When HgAs2O6 [P-31m] is calculated with r2SCAN, the average phonon frequency of the Hg atoms is 82 cm-1, the average phonon frequency of the As atoms is 312 cm-1 and the average phonon frequency of the O atoms is 501 cm-1. When triclinic Ba5Ti2N6 [P-1] is calculated with r2SCAN, the average phonon frequency of the Ba atoms is 95 cm-1, the average phonon frequency of the Ti atoms is 348 cm-1 and the average phonon frequency of the N atoms is 379 cm-1. When trigonal AgMgGaF6 [P-31c] is calculated with r2SCAN, the average phonon frequency of the Ag atoms is 81 cm-1, the average phonon frequency of the Mg atoms is 344 cm-1, the average phonon frequency of the Ga atoms is 255 cm-1 and the average phonon frequency of the F atoms is 308 cm-1. We ran r2SCAN on hexagonal MnRhP [P-62m] and found that its average phonon frequency of the Mn atoms is 169 cm-1, its average phonon frequency of the Rh atoms is 151 cm-1 and its average phonon frequency of the P atoms is 299 cm-1. We ran r2SCAN+rVV10 on monoclinic Cu2ZnGeTe3S [Cm] and found that its average phonon frequency is 149 cm-1, its Θ_D from the first moment of the phonon DOS is 286 K, its largest phonon band gap is 56 cm-1, its E_ZPE is 27.7 meV atom⁻¹ and its constant-volume specific heat capacity at 298 K is 0.278 kJ/(kg K). We ran r2SCAN on monoclinic Ag2RuF8 [C2/m] and found that its average phonon frequency of the Ag atoms is 108 cm-1, its average phonon frequency of the Ru atoms is 281 cm-1 and its average phonon frequency of the F atoms is 279 cm-1. We ran r2SCAN+rVV10 on rhombohedral SnSb2Te4 [R-3m] and found that its average phonon frequency of the Sn atoms is 77 cm-1, its average phonon frequency of the Sb atoms is 85 cm-1 and its average phonon frequency of the Te atoms is 87 cm-1. When CuZn2F8 [C2/m] is calculated with r2SCAN, the average phonon frequency of the Cu atoms is 297 cm-1, the average phonon frequency of the Zn atoms is 193 cm-1 and the average phonon frequency of the F atoms is 289 cm-1.